Sr2B2O5 [P21/c], at 600 K by r²SCAN -> phonon thermal conductivity in the a direction inside one 100 nm grain 1.3 W m-1 K-1, lattice thermal conductivity along the b axis within a single 100 nm grain 1.3 W m-1 K-1, single-grain lattice thermal conductivity κ$_l$ (c axis, 100 nm grain) 1.1 W m-1 K-1
Ru$_4$SrP$_3$ [P4/mmm, no. 123] by r²SCAN -> 400–700 nm absorption cross section per volume of a sphere in water in the small-particle limit 19 μm²/μm³, 700–1350 nm absorption cross section per volume of a sphere in water in the small-particle limit 7.4 μm²/μm³
Sc3O [P-3m1] by r²SCAN -> formation energy -1.5 eV/atom
Co$_9$VTa$_2$ [P4/mmm, no. 123] by r2SCAN + SOC -> net spin magnetization 0.47 T
Zn$_8$ZrSc$_3$ [P3m1, no. 156] by r²SCAN -> worst-axis ρ$_{0λ}$ 17.8 ×10⁻¹⁶ Ω m², spin polarisation of the current -27 %
K$_2$MgMo$_2$O$_8$·2H$_2$O [P$\bar{1}$, no. 2] by r²SCAN -> elastic stiffness constant C$_{24}$ 6.7 GPa, elastic stiffness constant C$_{25}$ 0.9 GPa, elastic stiffness constant C$_{26}$ 10.4 GPa, elastic stiffness constant C$_{34}$ 3.4 GPa, elastic stiffness constant C$_{35}$ -3.9 GPa, elastic stiffness constant C$_{36}$ 0.1 GPa
SnCuLa$_3$Se$_7$ [P6$_3$, no. 173], at T = 600 K by r2SCAN+rVV10 -> phonon thermal conductivity in the a direction inside one 100 nm grain 0.60 W m-1 K-1, lattice thermal conductivity along the b axis within a single 100 nm grain 0.60 W m-1 K-1, single-grain lattice thermal conductivity κ$_l$ (c axis, 100 nm grain) 0.62 W m-1 K-1
TlH$_2$F$_8$As [C2/m, no. 12] by r²SCAN -> formation energy -2.1 eV/atom
Zr6AlC [R-3] by HSE -> formation energy -0.3 eV/atom
NpCaS$_3$ [Pnma, no. 62] by r²SCAN -> n(Np 6d) per atom summed over filled states 2.3, n(Np 5f) per atom summed over filled states 3.9, occupied Np 5f band center relative to the valence band maximum -0.85 eV, n(S 3p) per atom summed over filled states 4.7, occupied S 3p band center relative to the valence band maximum -2.12 eV
(0001) CoAg$_6$F$_{12}$ surface [R$\bar{3}$, no. 148], top layer 3 F, then 3 F and 3 Ag by r²SCAN -> outward relaxation of surface F atoms relative to the slab center -0.11 angstrom
cubic CdS [F$\bar{4}$3m, no. 216], uniaxial strain ε = -0.5% along [001] by GGA-PBEsol -> computed band gap E$_g$ 1.0 eV; vs measured: unstrained CdS (sphalerite, F-43m): band gap 2.42 eV (298 K)
VCu$_2$Br$_6$ [C2/c, no. 15] by r2SCAN+U+rVV10 -> n(Cu 3d) per atom summed over filled states 9.6, normalized first moment of the occupied Cu 3d projected density of states about E$_F$ -1.87 eV, n(V 3d) per atom summed over filled states 3.5, normalized first moment of the occupied V 3d projected density of states about E$_F$ -2.33 eV, n(Br 4p) per atom summed over filled states 5.4, normalized first moment of the occupied Br 4p projected density of states about E$_F$ -2.92 eV
InCo$_4$Ti$_5$ [P4/mmm, no. 123] by r²SCAN -> net spin moment 0.4 Bohr magnetons per atom
Bi$_{12}$SiO$_{20}$ [I23, no. 197], substitutional Sn impurity at the Bi site ($\mathrm{Sn_{Bi}}$) by r2SCAN with HSE06 band edges -> zero-phonon line energy E$_{ZPL}$ for capture of an electron by the defect with charge 0 1.89 eV, E$_{rel}$ (e⁻ capture at q = 0) 1.17 eV, mean phonon energy ħω for electron capture at q = 0 43 meV, lower limit of the Huang-Rhys parameter for electron capture at q = 0 27.3, classical barrier for nonradiative electron capture in the 0 charge state 0.11 eV, luminescence peak if a centre of charge 0 captures an electron radiatively 0.72 eV
ordered BiSbS$_{1.5}$Te$_{1.5}$ [R$\bar{3}$m, no. 166] by HSE06+D3(BJ) -> mean atomic volume 27 Å3/atom